DFT results

1. Ba$_5$Ga$_2$Ge (I4/mcm): r²SCAN number of interstitial electrons per formula unit 0.02
2. YMg11Ag (C2/m): r²SCAN number of interstitial electrons per formula unit 4.47
3. La$_2$Mg$_{15}$In$_2$ (R$\bar{3}$m): r²SCAN number of interstitial electrons per formula unit 12.55
4. Ca$_4$BiS$_2$ (Cmcm): r²SCAN+rVV10 number of interstitial electrons per formula unit 0.34
5. ZrBeHg (Cmcm): r²SCAN number of interstitial electrons per formula unit 0.84
6. Y$_6$Sc$_2$Mg (P4$_2$/mnm): r²SCAN number of interstitial electrons per formula unit 0.04
7. Sr$_6$Au$_2$In (Immm): r²SCAN number of interstitial electrons per formula unit 0.60
8. Zr8Fe2Ni (C2/m): r²SCAN number of interstitial electrons per formula unit 0.04
9. Y6Cu2C (P21/c): r²SCAN number of interstitial electrons per formula unit 0.47
10. hcp Li: r²SCAN number of interstitial electrons per formula unit 0.83
11. Sc$_8$MgIr$_2$ (C2/m): r²SCAN number of interstitial electrons per formula unit 0.05
12. monoclinic Mg$_4$Zn$_7$: r²SCAN number of interstitial electrons per formula unit 0.18
13. La$_5$Sb$_3$ (P6$_3$/mcm): r²SCAN+rVV10 number of interstitial electrons per formula unit 0.21
14. SrMg$_9$In$_3$ (C2/m): r²SCAN number of interstitial electrons per formula unit 0.72
15. Zr$_4$CuZn (I422): r²SCAN number of interstitial electrons per formula unit 0.13
16. Sr$_3$TcN$_3$ (R$\bar{3}$): r²SCAN number of interstitial electrons per formula unit 0.31